First-principles data

| crystal | space group | system | theory | result |
|---|---|---|---|---|
| Sr6SnO8 | Fm-3m | - | DFT-PBEsol | lowest optical phonon frequency at Γ (imaginary shown as negative) 71.43 cm-1; direction-averaged optical dielectric constant 3.647; polarization-averaged long-wavelength refractive index 1.910; extraordinary minus ordinary refractive index 0.000 |
| fluorite-type In₂Au | - | +1% biaxial strain in the (110) plane | PBEsol+D3 | lowest optical phonon frequency at Γ (imaginary shown as negative) 119.6 cm-1 |
| Hf₃TeSe₅ | P31m, No. 157 | - | HSE06+D3(BJ) | lowest optical phonon frequency at Γ (imaginary shown as negative) 59.64 cm-1 |
| ZnMgO₂ | P4/nmm, No. 129 | at 4.5 GPa | DFT-PBEsol | lowest optical phonon frequency at Γ (imaginary shown as negative) 123.7 cm-1; mean κ_lat (T = 300 K) 17.07 W/m·K; phonon thermal conductivity κph in the plane normal to c at 300 K 19.01 W/m·K; orientation-averaged phonon thermal conductivity at 300 K for isotopically pure material 17.46 W/m·K |